cadmium selenide (CdSe) (R3m)
functional: r2SCAN+rVV10
heat capacity at constant volume (50 K): 22.2 J/(mol K)
heat capacity at constant volume (100 K): 37.4 J/(mol K)
heat capacity at constant volume (200 K): 46.0 J/(mol K)
heat capacity at constant volume (298 K): 48.0 J/(mol K)
heat capacity at constant volume (600 K): 49.4 J/(mol K)
heat capacity at constant volume (1000 K): 49.8 J/(mol K)
experiment: CdSe (P63mc): heat capacity = 48.46 J/(mol K)

Ru2Al3 (I4/mmm), -1.5% uniaxial strain along [100]
functional: PBEsol+DMFT
coefficient of the T-linear term in the electronic heat capacity: 3.010 mJ/(mol K²)

niobium sulfide Nb3S2 (I4/mmm)
functional: PBEsol+DMFT
coefficient of the T-linear term in the electronic heat capacity: 4.730 mJ/(mol K²)

Zr3IrZn2 (P-3m1)
functional: r²SCAN
E above hull: 86 meV atom⁻¹
E_coh: 5.01 eV per atom
electronic density of states at the Fermi level N(E_F): 0.64 per eV per atom
bare linear specific-heat coefficient γ_b: 9.00 mJ/(mol K²)
crystal density: 9.10 g cm⁻³
spin-orbit-corrected formation energy per atom: -0.485 eV per atom